Simulation summary

1. ScTaAu8 (P4/m): MACE-MPA-0 (machine-learned potential) cell volume (10 atoms) 178.1 Å³
2. orthorhombic Ca<sub>2</sub>PdNiZn intermetallic (Imm2): DFT (r2SCAN) cell volume 200.9 Å³, number of atoms in the cell 10
3. tetragonal TlFeBr<sub>2</sub>F (P4/mmm): r2SCAN+U unit cell volume (Z = 1) 117.8 Å³
4. tetragonal magnesium boron nitride (P4/mmm): DFT (r2SCAN) conventional cell volume (7 atoms) 74.64 Å³, volume per atom 10.66 Å³